Compound; Space group; System; Method; Calculated energy band gap [eV]
tetragonal AlCu₂Ni; I4/mmm; (100) surface, 7.0 Å thin film; HSE06; 0.00